Computed values

Se8Sn3W (space group P2/m) by r2SCAN+rVV10 -> conventional cell volume 304.5 Å³, number of atoms in the cell 12, volume per atom 25.37 Å³
CoGdO6Te (space group P-31c) by r2SCAN+U -> unit cell volume (Z = 2) 218.2 Å³
AuNi4Ti (space group F-43m) by r2SCAN+rVV10 -> volume of the unit cell (Z = 4) 290.2 Å³
Hg2SSe (space group Cm) by PBE -> unit cell volume 693.9 Å³, number of atoms in the cell 24
rutile O2Sn (space group P4_2/mnm) by SevenNet-0 (machine-learned potential) -> unit cell volume 75.59 Å³, number of formula units Z 2
orthorhombic SbZn by PBE -> unit-cell volume (16 atoms) 403.4 Å³
CuF6Sb (space group Fm-3m) by r2SCAN -> volume of the unit cell 524.8 Å³, number of atoms in the cell 32
In2NbO8V (space group P2) by PBEsol -> cell volume 138.4 Å³, number of formula units Z 1
AgAlSr (space group Cmcm) by r2SCAN -> unit cell volume 295.3 Å³, number of atoms in the cell 12, volume per atom 24.61 Å³
KZnAs (space group P63mc) by AM05 -> unit cell volume (Z = 2) 175.4 Å³
Sb2Se11W4 (space group R3) by optB86b-vdW -> cell volume (hexagonal axes) 1280 Å³, number of atoms in the cell 51
rock-salt MgS (space group Fm-3m) by vdW-DF-cx -> cell volume V (Z = 4) 144.2 Å³
GeHf2N4 (space group Imma) by PET-OMat-S+D3(BJ) (machine-learned potential) -> unit cell volume 342.9 Å³, number of formula units Z 4
AlPPb (space group R3m) by PBEsol -> conventional cell volume (hexagonal axes) 455.3 Å³, number of formula units Z 6, volume per atom 25.29 Å³
Cr2NiS2Se2 (space group C2/m) by r2SCAN -> volume of the conventional unit cell (14 atoms) 256.3 Å³
AlGaNP (space group P3m1) by r2SCAN+rVV10 -> cell volume V (4 atoms) 61.61 Å³